Computed values

1. open-framework Si (Si24), point defect Co_Si (site 1 of 3), site fraction 1/60: hybrid DFT (HSE06) substitution energy 2.11 eV
2. barium copper fluoride Ba2Cu5F14 [C2/c]: DFT (r2SCAN) percent change in lattice parameter a per 1% change in volume 0.44, percent change in lattice parameter b per 1% change in volume 0.07, Δc/c (%) per 1% ΔV/V 0.46
3. Ir3PdSi4 [Pm]: DFT (r2SCAN) absorptive part ε2 of the interband dielectric function averaged from 800 to 2500 nm 8.4
4. Ni4CuSb [C2/m]: DFT (r2SCAN) unscreened Drude plasma energy 4.83 eV, lowest bare plasma energy over all polarisations 4.14 eV, lowest volume plasmon energy Ep 17.11 eV, plasmonic quality factor −ε1/ε2 at 633 nm 0.36, absorptance averaged over the solar spectrum in the opaque limit 37 %, daylight transmittance of a 10 nm film 32 %
5. Fm-3m YP(100) on P42/ncm AuI(001): r2SCAN+rVV10 shortest nearest-neighbor distance across the interface 3.35 angstrom, interfacial dipole shift -0.05 eV
6. intermetallic SrPtIn6 [P4/mmm]: DFT (r2SCAN) ρa(300 K) 15 micro-ohm cm, c-axis resistivity at 300 K 27 micro-ohm cm
7. DyCsSiS4 [P2_12_12_1]: DFT (r2SCAN) density 3.95 g/cm3, ΔE vs. competing phases -43 meV/atom [expt.: DyCsSiS4 (orthorhombic): density = 4.012 g/cm³ (X-ray density)]
8. AgMnPO4 [P-1]: hybrid DFT (HSE06) computed minimum direct band gap 3.32 eV
9. magnesium manganese oxide MgMnO2 [P2_1/m]: r2SCAN+U avg. Bader vol. (Mg) 4.6 Å³, avg. Bader vol. (Mn) 9.3 Å³, avg. Bader vol. (O) 13.3 Å³
10. NiMoO9P2 [Pnma]: r2SCAN+U magnitude of CQ(Mo) 7.58 MHz, maximum molybdenum nuclear quadrupole resonance (NQR) frequency 2.24 MHz
11. Sr2NiCu [P63/mmc]: r2SCAN+rVV10 ΔHf -0.01 eV per atom
12. Pt8GeSi2 [C2/m]: DFT (r2SCAN) computed Eg 0.00 eV